Calculated properties

When a neutral tin vacancy defect (10-fold site) in MgYSn2 (I-42m, tetragonal) (pure-element reservoirs, 32-atom supercell) is calculated with r²SCAN, the defect formation energy is 2.25 eV. When a neutral indium antisite on the thallium site in TlInSb4 (P6/mmm, hexagonal) (pure-element reservoirs, 36-atom supercell) is calculated with MS2 (remark: doubtful: it includes the strain energy of another functional's geometry), the defect formation energy is 0.21 eV. When a neutral Ta vacancy (site 2 of 3) in Ta6CN2 (P-3m1) (36-atom cell, from the pure elements) is calculated with MACE-MPA-0 (machine-learned potential), the defect formation energy is 2.37 eV. When a neutral Ga-on-Al antisite (site 2 of 4) in Ga3Al5As8 (Pmm2) (64-atom cell, from the pure elements) is calculated with r²SCAN, the defect formation energy is 0.37 eV. We ran r²SCAN on a neutral lanthanum vacancy defect in β-lanthanum disulfide (La-rich limit) and found that its defect formation energy is 8.62 eV. We ran r²SCAN on a neutral B interstitial in MgPt5Ga (P4/mmm) (28-atom cell, from the pure elements) and found that its defect formation energy is -0.65 eV. We ran r²SCAN on a neutral Pt-on-Sn antisite in La2Pt3Sn (P63/mmc) (36-atom cell, from the pure elements) and found that its defect formation energy is 0.15 eV. When a neutral Pt vacancy (site 1 of 5) in RuPt14Pd (P4/mmm) (32-atom cell, from the pure elements) is calculated with HSE06 (remark: doubtful: it includes the strain energy of another functional's geometry), the defect formation energy is 0.64 eV.